Simulation summary

DD-RSH-CAM predicts that H$_\text{i}$ in SrSnO$_3$ in Cmcm has a transition level above valence band (+1/0) of 5.43 eV and a transition level below conduction band (+1/0) of 0.03 eV.
r²SCAN with HSE06 band edges predicts that V$_\text{Ta}$ in KTaS$_5$ in P2$_1$/c (atomic position 4e: 0.04, 0.07, 0.74) (remark: further charges may be stable) has a transition level above valence band (+1/0) of 0.64 eV, a transition level below conduction band (+1/0) of 1.78 eV, a transition level above valence band (0/-1) of 2.18 eV and a transition level below conduction band (0/-1) of 0.25 eV.